Calculated properties

| compound | symmetry | system | theory | phonon frequency below which 50% of the heat is carried for a grain size of 100 nm [cm-1] | phonon frequency below which 90% of the heat is carried for a grain size of 100 nm [cm-1] |
|---|---|---|---|---|---|
| AlOF (aluminum oxyfluoride) | Pnma, #62 | at T = 600 K | DFT (r2SCAN) | 133 | 533 |